1. NaLiZnS2 [P3m1]: HSE06 unit cell volume 92.15 Å³, number of atoms in the cell 5
2. LiAlI4 [I-4]: r²SCAN+rVV10 volume of the conventional unit cell 459.7 Å³, number of formula units Z 2